DFT results

formula	symmetry	functional	remark	result
orthorhombic calcium peroxide	Pna2₁, orthorhombic	r2SCAN	The zero-point shift is larger than 1.5 eV, far beyond any that we have tested, so it's doubtful	rms displacement of O along one axis at 0 K 6.0 pm; rms displacement of O along one axis at 300 K 8.9 pm; rms displacement of Ca along one axis at 0 K 4.6 pm; rms displacement of Ca along one axis at 300 K 7.7 pm
double perovskite YBa₂SbO₆	Fm3̄m, cubic	r2SCAN	-	rms displacement of Ba along one axis at 0 K 3.7 pm; rms displacement of Ba along one axis at 300 K 8.4 pm